First-principles data

At the HSE03+SOC level, BaPd2P2 (P4/mmm) shows a unit cell volume (Z = 1) of 104.8 Å³.
According to r2SCAN, ZrRhB4 (Pbam) has a unit cell volume of 229.0 Å³ and a number of atoms in the cell of 24.
According to vdW-DF-cx, MgHgS2 (R3m) has a unit cell volume (hexagonal axes) of 295.2 Å³ and a number of formula units Z of 3.
At the B3LYP level, Tl6SI4 (P4/mnc) (remark: it relaxed far from the starting structure) shows a unit cell volume (22 atoms) of 1037 Å³.
At the HSE06+D3(BJ) level, TlIn3H4S4 (P1) shows a unit cell volume of 258.3 Å³ and a number of formula units Z of 1.
According to rev-vdW-DF2, Si2CSn (Cm) has a unit cell volume of 427.7 Å³ and a number of formula units Z of 6.
According to PBEsol, BaMoF6 (R-3) has a unit cell volume (hexagonal axes, Z = 3) of 548.4 Å³ and a volume per atom of 22.85 Å³.
At the HSE06 level, Ba2AuCuAl6 (R-3m) shows a unit cell volume (hexagonal axes, 30 atoms) of 707.2 Å³ and a volume per atom of 23.57 Å³.
At the PBE level, YInN2 (P4/nmm) shows a unit cell volume (Z = 2) of 111.7 Å³.
According to PET-MAD-S 1.6 (machine-learned potential), MgCd3S3Se (P3m1) has a unit cell volume of 204.1 Å³ and a number of atoms in the cell of 8.
At the HSEsol level, Fe2Co3Ge (P-3m1) shows a unit cell volume of 68.25 Å³ and a number of formula units Z of 1.
At the r2SCAN level, MgTaTeO6 (P-31c) shows a unit cell volume of 216.5 Å³ and a number of formula units Z of 2.
At the rigid-ion Morse (force field) level, Ca3NiTiO6 (R-3c) shows a unit cell volume (hexagonal axes, 66 atoms) of 799.2 Å³.
At the PBEsol level, ScPdGa (Pnma) shows a unit cell volume (12 atoms) of 202.4 Å³ and a volume per atom of 16.86 Å³.
According to r2SCAN, monoclinic calcium gallate has a unit cell volume of 740.3 Å³ and a number of atoms in the cell of 56.
At the SevenNet-0+D3(BJ) (machine-learned potential) level, Ba3Pb5O8 (I4mm) shows a unit cell volume (32 atoms) of 631.9 Å³.